Computed values

[r2SCAN meta-GGA] Mg2BiN(0001) (R-3m): E_surf = 0.76 J m-2
[PBEsol+D3(BJ)] MgB2C2(0 0 1) (Pnnm), d_slab = 5.5 Å (remark: doubtful: it includes the strain energy of another functional's geometry): E_surf = 2.99 J m-2
[r2SCAN+rVV10] CsYSe2 (R-3m), (0001) surface: E_surf = 0.52 J m-2
[HISS] AgPbSeF (P4/nmm), (101) surface, 11.2 Å film (remark: doubtful: it includes the strain energy of another functional's geometry): E_surf = 0.42 J m-2
[DFT (PBEsol)] Cu2Al5(1 0 1) (I4/mmm), d_slab = 8.3 Å: E_surf = 1.30 J m-2
[vdW-DF2] BaCa2P2 (P-3m1), (10-11) surface, 14.5 Å film (remark: doubtful: it includes the strain energy of another functional's geometry): E_surf = 0.51 J m-2
[r2SCAN meta-GGA] Na3GaS3(0 1 2) (P21/c): E_surf = 0.34 J m-2
[r2SCAN meta-GGA] Ni2TiSi(10-16) (P63/mmc), spin-paired calculation: E_surf = 2.48 J m-2